Computed values

Calculations on Zn4B6O13 (space group I-43m) with r²SCAN (remark: signs depend on the cell's orientation) yield a Pockels coefficient (r41) of 0.13 pm/V.

Calculations on Y3Bi5O12 (space group I-43m) with r²SCAN (remark: signs depend on the cell's orientation) yield a Pockels coefficient (r41) of -1.97 pm/V.